DFT results

Formula; Symmetry; Theory; Remark; Result
B₂BaIr₂; #70; rMS-RPBEl; -; "cell volume 643.2 Å³; number of formula units Z 8"
BSc₂; #166; DFT-LDA; -; "cell volume (hexagonal axes) 289.4 Å³; number of formula units Z 6"
BaK₁₂S₂₅SbY₁₃; #1; r²SCAN; -; "cell volume 1367 Å³; number of formula units Z 1"
Al₃Co₅O₁₂; #7; r2SCAN+U; -; "cell volume 680.8 Å³; number of atoms in the cell 80"
BCo₂Mn; #33; r²SCAN; -; "cell volume 157.8 Å³; number of atoms in the cell 16; volume per atom 9.860 Å³"
Sr₂SnO₄ (distrontium stannate); #55; r²SCAN; -; cell volume (Z = 2) 207.3 Å³
CdMnTe₂; #164; MACE-MPA-0 (machine-learned potential); not the ground state; cell volume (4 atoms) 108.5 Å³
Al₂Mo₄Nb₃; #164; MACE-MPA-0 (machine-learned potential); -; "cell volume 147.0 Å³; number of formula units Z 1; volume per atom 16.33 Å³"
Ru2CoNiAl2; P2/m; SevenNet-l3i5 (machine-learned potential); -; "cell volume 75.50 Å³; number of formula units Z 1; volume per atom 12.58 Å³"
Ba6Mg6As5PH6; P31m; r²SCAN; -; cell volume (Z = 1) 534.4 Å³
AlSe₂Tl; #15; r2SCAN+rVV10; -; "cell volume 1773 Å³; number of formula units Z 16; volume per atom 27.70 Å³"
AlMnSi; #129; r²SCAN; -; "cell volume (Z = 2) 83.58 Å³; volume per atom 13.93 Å³"
AsGa₅N₄; #160; GGA-PBEsol; -; "cell volume (hexagonal axes, 30 atoms) 396.4 Å³; volume per atom 13.21 Å³"
Al₂RuTi; #216; SCAN+rVV10; -; "cell volume 226.9 Å³; number of atoms in the cell 16; volume per atom 14.18 Å³"
Pb₃SeSnTe₃; #123; PET-OMAD-S (machine-learned potential); -; cell volume (Z = 1) 253.3 Å³
MoNa₂O₆Ti; #146; r²SCAN; -; "cell volume (hexagonal axes, Z = 3) 338.4 Å³; volume per atom 11.28 Å³"
CCd₄I₄; #139; r²SCAN; -; cell volume (Z = 2) 474.6 Å³
Bi₂MgTe₄; #166; r2SCAN+rVV10; -; cell volume (hexagonal axes, Z = 3) 683.4 Å³
HfTi5C6; P-3m1; GGA-PBEsol; -; "cell volume 123.5 Å³; number of atoms in the cell 12"
BH₂N; #160; r²SCAN; -; "cell volume (hexagonal axes) 78.72 Å³; number of atoms in the cell 12; volume per atom 6.560 Å³"
Cs₄ORb₂; #11; r²SCAN; -; cell volume (14 atoms) 1262 Å³
Ba5Ni4NO13; Pm; PBE+U; -; cell volume (Z = 1) 337.6 Å³
NbAuSn2; R-3m; r²SCAN; -; "cell volume (hexagonal axes) 248.2 Å³; number of formula units Z 3"
As₃BIn₂; #156; GGA-PBEsol; -; "cell volume 138.7 Å³; number of atoms in the cell 6; volume per atom 23.12 Å³"
1T-HfSe2; P-3m1; PBE+D3(BJ); -; "cell volume (3 atoms) 72.64 Å³; volume per atom 24.21 Å³"
AuClEu; #62; GGA-PBE; -; cell volume (Z = 4) 314.6 Å³
ScZrAuZn; P4mm; GGA-PBEsol; -; cell volume (Z = 1) 73.69 Å³
Mo5IrAl2; P-4m2; SevenNet-0 (machine-learned potential); -; "cell volume 121.8 Å³; number of atoms in the cell 8"
Pb₄S₂SeTe; #65; r²SCAN; -; "cell volume 472.5 Å³; number of atoms in the cell 16"
Sr2HfTiO6; Pmm2; SevenNet-0 (machine-learned potential); -; "cell volume (10 atoms) 134.2 Å³; volume per atom 13.42 Å³"
CCu₂La₆; #14; r²SCAN; -; "cell volume 518.6 Å³; number of formula units Z 2; volume per atom 28.81 Å³"
As₂BaMg₂O₈; #148; GGA-PBEsol; -; cell volume (hexagonal axes, Z = 3) 508.7 Å³